Computed values

According to PBEsol, Sr3SeTe2 (P-3m1, no. 164) has a lowest zone-center optical phonon frequency (negative if imaginary) of 66.70 cm^-1, a ⟨ε_∞⟩ of 6.002, a mean κ_lat (T = 300 K) of 5.517 W/m·K, a basal-plane (⊥ c) lattice thermal conductivity at room temperature of 5.234 W/m·K, a lattice thermal conductivity κ_L along c at room temperature of 6.084 W/m·K and an isotopically pure lattice thermal conductivity κ_pure at room temperature, averaged over x, y and z of 5.660 W/m·K. According to PET-MAD-S 1.6 (machine-learned potential), ZrNbSb (I4/mmm) (+2% biaxial strain in the (100) plane) has a lowest zone-center optical phonon frequency (negative if imaginary) of 75.55 cm^-1. At the PET-OMAD-S (machine-learned potential) level, In3Ni3Rh3ScY2 (Imm2, no. 44) (biaxial ε_∥ = -0.5%, (010) plane) shows a lowest zone-center optical phonon frequency (negative if imaginary) of 61.97 cm^-1. According to PET-MAD-S 1.6 (machine-learned potential), BaP2 (I4_1/amd, no. 141) has a lowest zone-center optical phonon frequency (negative if imaginary) of 65.15 cm^-1.